First-principles data

Li<sub>2</sub>MnSiO<sub>7</sub>C (P2<sub>1</sub>/m) was studied in HSE06, where its size of the largest magnetic moment inside any manganese atomic sphere equals 2.62 Bohr magnetons.

Within HSE06, InMnPbBr<sub>5</sub> (C2/c) is found to have a size of the largest magnetic moment inside any manganese atomic sphere of 4.43 Bohr magnetons.

IrH2F6 (P21/c) was studied in HSE06, where its size of the largest magnetic moment inside any iridium atomic sphere equals 0.49 Bohr magnetons and its size of the largest magnetic moment inside any fluorine atomic sphere equals 0.11 Bohr magnetons.

C<sub>14</sub>H<sub>12</sub>CuN<sub>4</sub>O<sub>4</sub> (C2/c) was studied in HSE06, where its size of the largest magnetic moment inside any copper atomic sphere equals 0.73 Bohr magnetons.

Within HSE06, TaRhCrO<sub>6</sub> (P4<sub>2</sub>nm) is found to have a size of the largest magnetic moment inside any chromium atomic sphere of 2.35 Bohr magnetons and a size of the largest magnetic moment inside any rhodium atomic sphere of 0.47 Bohr magnetons.

Within HSE06, MnMgAc<sub>2</sub>O<sub>6</sub> (Fm-3m) is found to have a size of the largest magnetic moment inside any manganese atomic sphere of 2.59 Bohr magnetons.

Fe<sub>2</sub>Rb<sub>3</sub>I<sub>8</sub> (P1) was studied in HSE06, where its size of the largest magnetic moment inside any iron atomic sphere equals 3.88 Bohr magnetons and its size of the largest magnetic moment inside any iodine atomic sphere equals 0.13 Bohr magnetons.

Within HSE06, AgSrF<sub>4</sub> (I4/mcm) is found to have a size of the largest magnetic moment inside any silver atomic sphere of 0.62 Bohr magnetons.

CrFeMgO<sub>4</sub> (P4<sub>1</sub>22) was studied in HSE06, where its size of the largest magnetic moment inside any iron atomic sphere equals 4.05 Bohr magnetons, its size of the largest magnetic moment inside any chromium atomic sphere equals 2.48 Bohr magnetons and its size of the largest magnetic moment inside any oxygen atomic sphere equals 0.20 Bohr magnetons.